Simulation summary

1. cadmium(II) sulfide (CdS) (No. 186): r2SCAN + spin-orbit coupling undoped Seebeck coefficient at 900 K -702 μV/K